Computed values

| Crystal | Symmetry | Functional | Remark | Result |
|---|---|---|---|---|
| CdAlSbTe | R3m | PET-OMAD-S (machine-learned potential) | - | arithmetic mean of the Voigt and Reuss shear moduli 21.37 GPa; VRH Young's modulus 55.20 GPa; single-crystal elastic constant C11 74.78 GPa; single-crystal elastic constant C12 27.03 GPa; single-crystal elastic constant C13 27.11 GPa; single-crystal elastic constant C33 85.34 GPa |
| In2Al2GaP3S3 | Pmm2 | PET-MAD-S 1.6 (machine-learned potential) | - | arithmetic mean of the Voigt and Reuss shear moduli 26.43 GPa; VRH Young's modulus 67.11 GPa; maximum zone-centre phonon frequency ω_max of the modelled cell 446.8 1/cm; mixing energy relative to In2Ga3P3S3 and In2Al3P3S3 in the Pmm2 structure -9.316 meV atom⁻¹; Poisson's ratio νH in the Hill approximation 0.270; longitudinal acoustic velocity (polycrystalline average) 4.871 km/s |
| KLu2TaO6 | C2/m | PBEsol | - | arithmetic mean of the Voigt and Reuss shear moduli 33.78 GPa; VRH Young's modulus 92.57 GPa; maximum zone-centre phonon frequency ω_max of the modelled cell 804.3 1/cm; Poisson's ratio νH in the Hill approximation 0.370; longitudinal acoustic velocity (polycrystalline average) 4.437 km/s; aggregate shear-wave velocity VS 2.014 km/s |
| CsRbBr2F2 | I4mm | PET-MAD-S 1.6 (machine-learned potential) | - | arithmetic mean of the Voigt and Reuss shear moduli 8.25 GPa; VRH Young's modulus 21.90 GPa; single-crystal elastic constant C11 29.07 GPa; single-crystal elastic constant C12 13.90 GPa; single-crystal elastic constant C13 13.09 GPa; single-crystal elastic constant C33 60.04 GPa |
| BaAgSb | P6_3/mmc | r²SCAN | - | arithmetic mean of the Voigt and Reuss shear moduli 28.64 GPa; VRH Young's modulus 70.48 GPa; single-crystal elastic constant C11 100.8 GPa; single-crystal elastic constant C12 31.68 GPa; single-crystal elastic constant C13 22.30 GPa; single-crystal elastic constant C33 56.50 GPa |
| Mn2CoMg | F-43m | MACE-MPA-0 (machine-learned potential) | not the ground state | arithmetic mean of the Voigt and Reuss shear moduli 44.94 GPa; VRH Young's modulus 118.2 GPa; single-crystal elastic constant C11 130.9 GPa; single-crystal elastic constant C12 93.84 GPa; single-crystal elastic constant C44 80.09 GPa; Poisson's ratio νH in the Hill approximation 0.315 |
| KSbSTe | P2_1/m | MACE-MPA-0 (machine-learned potential) | - | arithmetic mean of the Voigt and Reuss shear moduli 11.54 GPa; VRH Young's modulus 28.44 GPa; maximum zone-centre phonon frequency ω_max of the modelled cell 228.7 1/cm; Poisson's ratio νH in the Hill approximation 0.232; longitudinal acoustic velocity (polycrystalline average) 2.825 km/s; aggregate shear-wave velocity VS 1.669 km/s |
| CsRbCdFeH6 | P3m1 | PBEsol | - | arithmetic mean of the Voigt and Reuss shear moduli 13.05 GPa; VRH Young's modulus 33.02 GPa; single-crystal elastic constant C11 33.69 GPa; single-crystal elastic constant C12 14.36 GPa; single-crystal elastic constant C13 0.52 GPa |